DFT results

formula, space group, system, theory, result, lab value
Bi3LuO6, #146, -, r2SCAN+D4, density 9.67 g/cm³; formation energy with respect to competing phases 69 meV per atom, -
TiKSbO5, #9, -, r2SCAN, mean atomic volume 14.4 Å³/atom, -
GaBa2SbS5, #62, -, r2SCAN+rVV10, density 4.31 g/cm³; formation energy with respect to competing phases -23 meV per atom; atomisation energy per atom 4.38 eV/atom, -
AlGaN2, #156, +2.4% biaxial strain in the (0001) plane, PBE, me* 0.22 m0, -
As2SeS2, #15, -, HSE06, computed bandgap 0.84 eV, As2SeS2 (amorphous): optical gap = 2.1 eV
Co3ScSnO8, R-3m, no spin, r2SCAN+U, density 5.44 g/cm³, -
ZrCdTlF7, #63, -, r2SCAN0, net magnetic moment μ 0.00 μB/atom, -
SnHg2CuPd4, #65, -, r2SCAN, enthalpy of formation -0.26 eV/atom, -